HSE predicts that interstitial C adjacent to substitutional Ga in silicon (Si) has a binding energy (positive if they attract) (Ga_Si(-1) + C_i(+1) → Ga_Si–C_i(0)) of 0.83 eV and a binding energy (positive if they attract) (Ga_Si(-1) + C_i(0) → Ga_Si–C_i(-1)) of 0.39 eV.

HSE predicts that interstitial H adjacent to a missing Ga atom in monoclinic gallium(III) oxide (remark: v_Ga–H_i can rearrange into a lower defect; v_Ga can rearrange into a lower defect) has a binding energy (positive if they attract) (v_Ga(-3) + H_i(+1) → v_Ga–H_i(-2)) of 2.30 eV.